First-principles data

compound, space group, theory, result
rhombohedral F6NiRu, R-3, r2SCAN+U, E(VB) − E(VB−1) in the spin channel of the valence-band maximum 0.58 eV
rhombohedral CrNi2O24P6Ti3, R3, r2SCAN+U, m*_DOS (electrons) 7.6 m_0; conduction-band effective DOS at 300 K 5.2e+20 per cm³; gap to the next-higher conduction band in the same spin channel 0.14 eV; energy of the opposite-spin conduction band minimum above the CBM 0.19 eV; hole density-of-states effective mass 12 m_0; effective density of states for holes at T = 300 K 1.1e+21 per cm³